Computed values

* RuAuBe2 (P4/mmm), (110) surface: RPBE adsorption energy of CO calculated with the RPBE functional -1.85 eV